Calculations on S on F's site in C22H8F8 (P-1) (site 2i at 0.49 0.99 0.35) with r²SCAN+rVV10 with HSE06 band edges (remark: further charges may be stable) yield an unpaired electron count at charge 0 of 1 and an unpaired electron count at charge -1 of 0.00.